Computed values

Calculations on Ti4CoSe8 (C2/m) with PET-OMat-S (machine-learned potential) yield a mean atomic volume of 20 Å³/atom.
Calculations on Ti4InBiN2 (P-6m2) with r2SCAN yield an occupation n_3d per Ti atom of 2.8, an occupied Ti 3d band center relative to the Fermi level of -2.43 eV, an occupation n_5s per In atom of 1.2, an occupied In 5s band center relative to the Fermi level of -5.71 eV, an occupation n_5p per In atom of 2.3 and an occupied In 5p band center relative to the Fermi level of -2.90 eV.
Calculations on R-3m Y2C(10-14) on I4/mmm Mn2Au(001) with r2SCAN+rVV10 yield an interfacial work of separation of 2.64 J m-2, a minimum interfacial distance of 2.22 Å and a V_CPD of -1.77 eV.
Calculations on La2Sc2Si2C (I4/mmm) with r2SCAN yield an elastic tensor component C11 of 183 GPa, an elastic tensor component C12 of 41.9 GPa, an elastic tensor component C13 of 27.7 GPa, an elastic tensor component C33 of 125 GPa, an elastic tensor component C44 of 34.7 GPa and an elastic tensor component C66 of 77.1 GPa.
Calculations on Nb3SiC (Cmcm) with r2SCAN+rVV10 yield a mean atomic volume of 14 Å³/atom.
Calculations on NiSe5 (Cmmm) with r2SCAN yield an average spin moment ms per Ni site including the moments it induces of 0.59 μ_B.
Calculations on the point defect Zn(Al) (8-fold site) in RuRh2Al3 (P4/mmm) (1 in 12) with AM05 yield a density of electronic states g(E) within roughly 0.4 eV on either side of the Fermi level of 0.360 states/eV per atom.
Calculations on the (10-11) surface of TaW2Mo2 (R-3m) (11.2 Å film) with HISS (remark: doubtful: it includes the strain energy of another functional's geometry) yield an E_surf of 4.2 J m-2.
Calculations on Tl2Ti(IO3)6 (R-3) with r2SCAN yield a ΔEf of -0.7 eV per atom.
Calculations on Cu6TiWTe8 (F-43m) with r2SCAN yield a bulk modulus B0 of 34 GPa.
With r2SCAN with HSE06's shift, we obtain for non-crystalline In-Sn-O (cation ratio In:Sn = 92:8) (remark: a learned potential made the glass) an index of refraction at 633 nm of 2.160.
With r2SCAN+U shifted to the HSE06 gap, we obtain for CsLiMoF6 (C2) a refractive index (589 nm, 43° from c) of 1.50, a refractive index n along [010] at λ = 589 nm of 1.51 and a refractive index for 589 nm light polarised at an angle of 45° to the a-axis of 1.53.